First-principles data

* Cs4SnS4 (P-43m): PET-OMAD-S (machine-learned potential) unit cell volume 330.9 Å³, number of atoms in the cell 9, volume per atom 36.76 Å³
* BaNiCl6 (R-3m, rhombohedral): DFT (LDA) unit cell volume (hexagonal axes, 24 atoms) 522.1 Å³
* Se2Te (C2): rev-vdW-DF2 unit cell volume 164.9 Å³, number of formula units Z 2
* Ag3Pb2Cl7 (Cmc21): r2SCAN+rVV10 unit cell volume (48 atoms) 1171 Å³
* Sr2HfSnO6 (P4/mmm, tetragonal): MACE-MPA-0+D3(BJ) (machine-learned potential) unit cell volume 137.5 Å³, number of formula units Z 1, volume per atom 13.75 Å³
* BaLa (P-6m2): DFT (LDA) unit cell volume (2 atoms) 80.48 Å³
* ordered Mg0.75Cd0.25F2 (Pm-3m, cubic): PET-MAD-S 1.6 (machine-learned potential) unit cell volume 128.8 Å³, number of atoms in the cell 12
* ordered SnS0.25Se0.25Te0.5 (Pm, monoclinic): DFT (LDA) unit cell volume (8 atoms) 220.9 Å³